DFT-PBEsol gives Sn2Sb2Te4Se (Cm) a volume of the unit cell (18 atoms) of 564.7 Å³.
PET-OMat-S (machine-learned potential) gives HfCo3P2 (P6/mmm) a volume of the conventional unit cell of 74.10 Å³ and a number of atoms in the cell of 6.